| crystal | space group | theory | cell volume per atom [Å3/atom] |
|---|---|---|---|
| BaLaZn2Ga2 | P-3m1 | HSE03 | 26.2 |